Computed values

[r²SCAN] rhombohedral BaMg(SeO4)2 [R-3]: bulk over shear modulus = 1.59, longitudinal sound speed = 4.59 km/s, transverse sound speed = 2.68 km/s, mean sound speed = 2.98 km/s, Debye temperature = 370 K, minimum lattice thermal conductivity = 0.96 W/(m K)
[r²SCAN] Pt3Rh3Al2 [Pmmm]: volume = 14 Å³/atom
[r²SCAN] cubic Sc6Rh7Ga16 [Fm-3m]: absorption of a small sphere in water (400 to 700 nm) = 18 μm²/μm³, absorption of a small sphere in water (700 to 1350 nm) = 6.0 μm²/μm³
[r²SCAN+SOC] orthorhombic LiBaSbS3 [Pbam]: valence spin splitting = 0.00 meV, valence spin splitting coefficient α = 0.00 eV Å, conduction spin splitting = 0.00 meV, conduction spin splitting coefficient α = 0.00 eV Å
[r²SCAN+SOC] orthorhombic Lu(HSeO3)(SeO3)·2H2O [P2_12_12_1]: valence spin splitting = 2 meV, conduction spin splitting = 8 meV
[r²SCAN] rhombohedral HfSn(BO3)2 [R-3]: shear modulus = 47.9 GPa, Young's modulus = 126 GPa, Poisson ratio = 0.32, density = 5.72 g/cm³, hydrostatic bulk modulus = 107 GPa, universal anisotropy index = 1.8
[OFR2] tetragonal BaCdCuAs2 [I-4m2]: density of states within about 0.2 eV of the Fermi level = 0.427 states/eV per atom
[r²SCAN+rVV10 shifted to the HSE06 gap] triclinic C5H7CdCl2N3O3 [P-1]: refractive index at 589 nm (at 33° from a) = 1.62, refractive index at 589 nm (at 35° from c) = 1.90, refractive index at 589 nm (at 56° from c) = 2.06
[HSE06] Li2SrNb2O7 [I4/mmm]: electronic permittivity = 4.40, refractive index = 2.10, birefringence = 0.090, reflectance below the gap = 0.126, electronic polarisability = 17.9 Å³ per formula unit
[r²SCAN] a-SiN1.333, Be_Si defect, site average, EF = 0 at the VBM, chemical potentials from hcp Be and elemental Si (remark: the same calculation in HSE06 failed its lab check in oxides; a learned potential made the glass): formation energy (charge 0) = 2.31 eV, formation energy (charge -1) = 2.91 eV, formation energy (charge -2) = 3.59 eV
[r²SCAN] NiPdZn6 [P4/mmm]: elastic constant (C11) = 158 GPa, elastic constant (C12) = 119 GPa, elastic constant (C13) = 123 GPa, elastic constant (C33) = 153 GPa, elastic constant (C44) = 73.6 GPa, elastic constant (C66) = 73.6 GPa
[MACE-MPA-0 (machine-learned potential)] tetragonal ZrIr2Li [P4/mmm] (remark: without LO-TO splitting): highest zone-center phonon = 425 cm-1
[r²SCAN] monoclinic TaNbPt2 [C2/m], biaxial ε∥ = +0.8%, (001) plane: lattice constant a = 9.339 Å, lattice constant b = 5.622 Å, lattice constant c = 6.829 Å, density = 16.84 g/cm³, mean distance to the nearest neighbour = 2.801 Å, shortest distance from Pt to its first shell of neighbours = 2.796 Å
[r²SCAN] orthorhombic Hf2TaVSi4 [Pmm2]: density = 9.204 g/cm³, mean distance to the nearest neighbour = 2.592 Å, lattice constant a = 3.632 Å, lattice constant b = 7.528 Å, lattice constant c = 4.627 Å, mean distance from the V site to its 6 nearest neighbours = 2.576 Å
[r²SCAN+SOC] SrAuScSe3 [P21/m], holes (remark: The undoped crystal's own electrons and holes change the coefficient by 10 μV/K or more up to 10¹⁹ per cm³ at 300 K, up to 10²⁰ at 600 K and up to 10²⁰ at 900 K, and the second set's often at heavier doping and lower temperature too. Those values, of which some even have their sign reversed, hang on the gap, and on giving electrons and holes the same relaxation time. r2SCAN usually makes a gap too narrow. HSE06 gives these bands a gap of 0.50 eV): highest power factor over relaxation time (300 K) = 4.9 ×10¹⁰ W/(m K² s), highest power factor over relaxation time (600 K) = 9.6 ×10¹⁰ W/(m K² s), highest power factor over relaxation time (900 K) = 11 ×10¹⁰ W/(m K² s)
[PBEsol+D3(BJ)-ATM] CdMg3S3Se [Pmm2]: lowest optical phonon at the zone centre (negative if imaginary) = 52.63 cm⁻¹, mean electronic relative permittivity = 4.752, long-wavelength refractive index (mean over directions) = 2.180